Simulation summary

At the DFT-r2SCAN level, the 237Np Mössbauer spectrum of Rb5Np2Cl12 (P-1) shows an isomer shift against NpAl2 (Np) of 15 mm/s. At the DFT-r2SCAN level, the 237Np Mössbauer spectrum of TlMnNpCl6 (P-31c) shows an isomer shift against NpAl2 (Np) of 29 mm/s. At the r²SCAN+rVV10 level, the 237Np Mössbauer spectrum of Cs3PaNp2Se6 (C2/m) shows an isomer shift against NpAl2 (Np) of 23 mm/s. At the r²SCAN+rVV10 level, the 237Np Mössbauer spectrum of CsCuNpS3 (Cmcm) shows an isomer shift against NpAl2 (Np) of 0.00 mm/s. According to r²SCAN+rVV10, the 237Np Mössbauer spectrum of NaTl3Np2Te6 (C2/m) has an isomer shift against NpAl2 (Np) of 5 mm/s. According to r²SCAN+rVV10, the 237Np Mössbauer spectrum of Li2YNpTe4 (P2/m) has an isomer shift against NpAl2 (Np) of 23 mm/s.